intermetallic Ba3Pt3Sn (Cmcm, no. 63) / r²SCAN / formation energy relative to the convex hull: 89 meV atom⁻¹ / cohesive energy (E_coh): 4.61 eV/atom / DOS at the Fermi level: 0.65 per eV per atom / band-structure Sommerfeld coefficient γ_band: 10.71 mJ/(mol K²) / crystal density: 9.24 g/cm³ / formation energy per atom including spin-orbit coupling: -0.797 eV/atom
rubidium ruthenium chloride Rb2RuCl5 (P4/mmm, no. 123) / r2SCAN+rVV10 / formation energy relative to the convex hull: 56 meV atom⁻¹ / cohesive energy (E_coh): 3.43 eV/atom / DOS at the Fermi level: 0.38 per eV per atom / band-structure Sommerfeld coefficient γ_band: 7.20 mJ/(mol K²) / crystal density: 3.23 g/cm³
CuAu5 (Cmmm) / r²SCAN / formation energy relative to the convex hull: 9 meV atom⁻¹ / cohesive energy (E_coh): 3.52 eV/atom / DOS at the Fermi level: 0.28 per eV per atom / band-structure Sommerfeld coefficient γ_band: 3.96 mJ/(mol K²) / crystal density: 17.46 g/cm³ / formation energy per atom including spin-orbit coupling: -0.021 eV/atom
molybdenum chromium boride Mo3Cr3B4 (Amm2, no. 38) / r²SCAN / formation energy relative to the convex hull: 32 meV atom⁻¹ / cohesive energy (E_coh): 5.59 eV/atom / DOS at the Fermi level: 0.50 per eV per atom / band-structure Sommerfeld coefficient γ_band: 11.7 mJ/(mol K²) / crystal density: 7.90 g/cm³
intermetallic Fe5Rh6Zn (Immm, no. 71) / r²SCAN / formation energy relative to the convex hull: 3 meV atom⁻¹ / cohesive energy (E_coh): 5.09 eV/atom / DOS at the Fermi level: 0.54 per eV per atom / band-structure Sommerfeld coefficient γ_band: 15.4 mJ/(mol K²) / crystal density: 9.94 g/cm³
intermetallic MgCoNiIn (F-43m, no. 216) / r²SCAN / formation energy relative to the convex hull: 105 meV atom⁻¹ / cohesive energy (E_coh): 3.43 eV/atom / DOS at the Fermi level: 0.29 per eV per atom / band-structure Sommerfeld coefficient γ_band: 2.76 mJ/(mol K²) / crystal density: 7.31 g/cm³
gadolinium palladium oxide GdPd2O4 (I41/a, no. 88) / r²SCAN / formation energy relative to the convex hull: 0.0 meV atom⁻¹ / cohesive energy (E_coh): 5.13 eV/atom / DOS at the Fermi level: 0.46 per eV per atom / band-structure Sommerfeld coefficient γ_band: 7.49 mJ/(mol K²) / crystal density: 8.53 g/cm³
MgNiPd14 (Amm2) / r²SCAN / formation energy relative to the convex hull: 35 meV atom⁻¹ / cohesive energy (E_coh): 4.09 eV/atom / DOS at the Fermi level: 1.04 per eV per atom / band-structure Sommerfeld coefficient γ_band: 39.2 mJ/(mol K²) / crystal density: 11.02 g/cm³
intermetallic ScRh2Zn (P4/mmm, no. 123) / r²SCAN / formation energy relative to the convex hull: 0.0 meV atom⁻¹ / cohesive energy (E_coh): 4.93 eV/atom / DOS at the Fermi level: 0.35 per eV per atom / band-structure Sommerfeld coefficient γ_band: 3.32 mJ/(mol K²) / crystal density: 8.93 g/cm³
intermetallic Ba8Rh3Pd (R-3m, no. 166) / r2SCAN+rVV10 / formation energy relative to the convex hull: 24 meV atom⁻¹ / cohesive energy (E_coh): 3.54 eV/atom / DOS at the Fermi level: 0.70 per eV per atom / band-structure Sommerfeld coefficient γ_band: 19.7 mJ/(mol K²) / crystal density: 5.04 g/cm³
intermetallic La2MnRh2 (Immm, no. 71) / r²SCAN / formation energy relative to the convex hull: 40 meV atom⁻¹ / cohesive energy (E_coh): 5.00 eV/atom / DOS at the Fermi level: 0.72 per eV per atom / band-structure Sommerfeld coefficient γ_band: 8.45 mJ/(mol K²) / crystal density: 8.04 g/cm³
Sc5PtZn4 (P4/mmm) / r²SCAN / formation energy relative to the convex hull: 12 meV atom⁻¹ / cohesive energy (E_coh): 3.77 eV/atom / DOS at the Fermi level: 0.67 per eV per atom / band-structure Sommerfeld coefficient γ_band: 15.7 mJ/(mol K²) / crystal density: 6.18 g/cm³ / formation energy per atom including spin-orbit coupling: -0.595 eV/atom
Ca2RhSnGe (C2/m) / r²SCAN / formation energy relative to the convex hull: 35 meV atom⁻¹ / cohesive energy (E_coh): 4.13 eV/atom / DOS at the Fermi level: 0.38 per eV per atom / band-structure Sommerfeld coefficient γ_band: 4.45 mJ/(mol K²) / crystal density: 5.29 g/cm³ / formation energy per atom including spin-orbit coupling: -0.779 eV/atom
intermetallic Zn5Al4 (I4/mmm, no. 139) / r²SCAN / formation energy relative to the convex hull: 40 meV atom⁻¹ / cohesive energy (E_coh): 2.37 eV/atom / DOS at the Fermi level: 0.28 per eV per atom / band-structure Sommerfeld coefficient γ_band: 6.03 mJ/(mol K²) / crystal density: 5.29 g/cm³
copper phosphide CuP4 (P21/c, no. 14) / r²SCAN / formation energy relative to the convex hull: 91 meV atom⁻¹ / cohesive energy (E_coh): 3.54 eV/atom / DOS at the Fermi level: 0.31 per eV per atom / band-structure Sommerfeld coefficient γ_band: 3.65 mJ/(mol K²) / crystal density: 3.70 g/cm³
tungsten molybdenum iron boride WMoFeB2 (Imm2, no. 44) / r²SCAN / formation energy relative to the convex hull: 26 meV atom⁻¹ / cohesive energy (E_coh): 6.52 eV/atom / DOS at the Fermi level: 0.39 per eV per atom / band-structure Sommerfeld coefficient γ_band: 4.60 mJ/(mol K²) / crystal density: 11.47 g/cm³ / formation energy per atom including spin-orbit coupling: -0.380 eV/atom
intermetallic YMg11In (C2/m, no. 12) / r²SCAN / formation energy relative to the convex hull: 52 meV atom⁻¹ / cohesive energy (E_coh): 2.02 eV/atom / DOS at the Fermi level: 0.34 per eV per atom / band-structure Sommerfeld coefficient γ_band: 10.4 mJ/(mol K²) / crystal density: 2.58 g/cm³
ScHf2Fe4Ge4 (Immm) / r²SCAN / formation energy relative to the convex hull: 33 meV atom⁻¹ / cohesive energy (E_coh): 5.09 eV/atom / DOS at the Fermi level: 0.44 per eV per atom / band-structure Sommerfeld coefficient γ_band: 11.6 mJ/(mol K²) / crystal density: 8.93 g/cm³ / formation energy per atom including spin-orbit coupling: -0.457 eV/atom
intermetallic Mn2Al5 (P63/mmc, no. 194) / r²SCAN / formation energy relative to the convex hull: 12 meV atom⁻¹ / cohesive energy (E_coh): 3.72 eV/atom / DOS at the Fermi level: 0.28 per eV per atom / band-structure Sommerfeld coefficient γ_band: 4.62 mJ/(mol K²) / crystal density: 3.97 g/cm³
Mn3Ru (Immm) / r²SCAN / formation energy relative to the convex hull: 6 meV atom⁻¹ / cohesive energy (E_coh): 4.14 eV/atom / DOS at the Fermi level: 0.49 per eV per atom / band-structure Sommerfeld coefficient γ_band: 4.64 mJ/(mol K²) / crystal density: 8.00 g/cm³
WMn2B (Cmcm) / r²SCAN / formation energy relative to the convex hull: 68 meV atom⁻¹ / cohesive energy (E_coh): 5.36 eV/atom / DOS at the Fermi level: 0.47 per eV per atom / band-structure Sommerfeld coefficient γ_band: 4.40 mJ/(mol K²) / crystal density: 11.68 g/cm³ / formation energy per atom including spin-orbit coupling: -0.193 eV/atom
intermetallic CaMg3 (Cmcm, no. 63) / r²SCAN / formation energy relative to the convex hull: 53 meV atom⁻¹ / cohesive energy (E_coh): 1.85 eV/atom / DOS at the Fermi level: 0.52 per eV per atom / band-structure Sommerfeld coefficient γ_band: 4.88 mJ/(mol K²) / crystal density: 1.75 g/cm³
scandium aluminum boride Sc3AlB4 (Pmmm, no. 47) / r²SCAN / formation energy relative to the convex hull: 36 meV atom⁻¹ / cohesive energy (E_coh): 5.82 eV/atom / DOS at the Fermi level: 0.26 per eV per atom / band-structure Sommerfeld coefficient γ_band: 4.88 mJ/(mol K²) / crystal density: 3.50 g/cm³
BaNi2In2 (C2/m) / r²SCAN / formation energy relative to the convex hull: 107 meV atom⁻¹ / cohesive energy (E_coh): 3.51 eV/atom / DOS at the Fermi level: 0.61 per eV per atom / band-structure Sommerfeld coefficient γ_band: 7.15 mJ/(mol K²) / crystal density: 7.07 g/cm³